First-principles data

crystal & symmetry & functional & remark & net magnetic moment μ [μ_B/atom] \\
\hline
triclinic Al$_2$SrGeO$_6$ & #2 & r²SCAN & - & 0.00 \\
triclinic Fe$_5$Na$_4$O$_{10}$ & #2 & r2SCAN+U & the magnetic order is undecided & 0.21 \\